First-principles data

| Formula | Space group | Theory | DFT-RPBE adsorption energy E_ads of O [eV] |
|---|---|---|---|
| Nb-Cu-Ag compound NbCuAg | P-6m2 | RPBE | -1.04 |